Calculated properties

## hexagonal Zr3N (P6_322)
r2SCAN+SOC results
volume of the conventional unit cell (8 atoms): 146.5 Å³

## rhombohedral NaMnTe2 (R-3m)
r²SCAN results
volume of the conventional unit cell (hexagonal axes): 325.4 Å³
number of formula units Z: 3

## MgTi2B6 (P6/mmm)
r2SCAN+SOC results
volume of the conventional unit cell: 79.10 Å³
number of atoms in the cell: 9

## cubic Si3Ge5 (P-43m)
GGA-PBEsol results
volume of the conventional unit cell: 173.0 Å³
number of formula units Z: 1

## Re2FeAl (Pmmm)
GGA-PBEsol results
volume of the conventional unit cell (Z = 1): 53.26 Å³

## rhombohedral VCrCSi (R3m)
GGA-PBEsol results
volume of the conventional unit cell (hexagonal axes, 12 atoms): 129.5 Å³

## tetragonal Ge5Te2 (P-4m2)
r2SCAN+rVV10 results
volume of the conventional unit cell: 190.0 Å³
number of atoms in the cell: 7

## orthorhombic La5YCu6 (Immm)
r²SCAN results
volume of the conventional unit cell: 567.4 Å³
number of atoms in the cell: 24

## cubic TaN
revPBE results
volume of the conventional unit cell (8 atoms): 87.05 Å³

## tetragonal LiAlO2 (P4_12_12)
r²SCAN results
volume of the conventional unit cell (Z = 4): 166.4 Å³

## monoclinic As2O3 (C2)
r2SCAN+rVV10 results
volume of the conventional unit cell (10 atoms): 178.8 Å³
volume per atom: 17.88 Å³

## cubic ZnCd3S4 (P-43m)
GGA-PBEsol results
volume of the conventional unit cell: 186.2 Å³
number of atoms in the cell: 8
volume per atom: 23.27 Å³